Calculated properties

monoclinic Y$_{2}$SmTl$_{3}$Se$_{6}$ (space group C2/m) was studied in r²SCAN+rVV10, where its principal component of the electric field gradient at the yttrium site equals 0.63 ×10²¹ V/m² and its electric field gradient asymmetry η at the yttrium nucleus equals 0.26.

Within DFT-r2SCAN, triclinic K$_{2}$U$_{3}$O$_{20}$I$_{4}$ (space group P$\bar{1}$) is found to have an E_above_hull of 0.0 meV atom⁻¹, a cohesive energy of the solid of 4.54 eV per atom, a crystal density of 5.54 g/cc and a formation energy with SOC of -1.789 eV per atom.

Within PBEsol+DMFT at 600 K with a fixed double counting, Ca3Fe2B4C4AsP (space group Aea2) (double counting: fixed, bands: pbesol, kelvin: 600) is found to have a magnetic-ion contribution to the states at the poorer edge of the DMFT gap (0 if there is no gap or a wide band sets it) of 0.00 %.

Within DFT-r2SCAN, Y5CuS4 (space group C2/m) is found to have a cell volume per atom of 21.6 A^3/atom.

Within DFT-r2SCAN, the (023) surface of alpha-PbO2-type SnO2 (space group Pbcn) (ending in SnO2 over SnO2) is found to have an occupied surface-state level above the bulk VBM of 0.24 eV and a mean of the two principal surface stresses (tension positive) of 0.8 N/m.

tetragonal FeCa$_{2}$O$_{3}$Br (space group P4/nmm) was studied in HSE06, on the structure from r²SCAN, of the electrons alone, at long wavelengths, where its double refraction equals 0.101 and its n equals 1.975.

tetragonal Pb$_{9}$O$_{4}$Br$_{10}$ (space group P4/n) was studied in r²SCAN+rVV10 shifted to the HSE06 gap, where its direct absorption edge (α = 1 μm⁻¹) equals 3.84 eV, its theoretical blueshift of the absorption onset from the bandgap equals 0.22 eV, its direct absorption edge (α = 10 μm⁻¹) equals 4.09 eV, its direct contribution to the absorption coefficient at 589 nm equals 0.00 per μm and its ideal solar cell efficiency for a 0.5 μm thick absorber with direct absorption only equals 0.3 %.

Within DFT-r2SCAN, a crystalline RuTi electrode on amorphous ZrO$_{2}$, interfacial oxygen 7 nm⁻² (remark: a learned potential made the glass; this method failed its lab check) is found to have an effective work function of 3.821 eV.